Calculated properties

According to SevenNet-l3i5 (machine-learned potential), alpha-bismuth triborate in C2, No. 5 (remark: doubtful: it relaxed to a cell whose proportions differ from the given one's by over 8%) has a volume of the unit cell (20 atoms) of 246.0 Å³.
At the r2SCAN level, B2 ScAl in Pm-3m shows a volume of the unit cell (2 atoms) of 38.26 Å³.
According to PBEsol, TiO2 in P3221 has a volume of the unit cell (Z = 3) of 177.3 Å³.
At the PBEsol level, CsAlTe2 in Immm shows a volume of the unit cell of 643.1 Å³ and a number of formula units Z of 4.